formula  space group  theory  3d-projected local density of states at the Fermi level per eV per titanium atom  4d-projected local density of states at the Fermi level per eV per molybdenum atom  3p-projected local density of states at the Fermi level per eV per silicon atom
Ti2MoSi6  C222  r2SCAN  0.60  0.50  0.079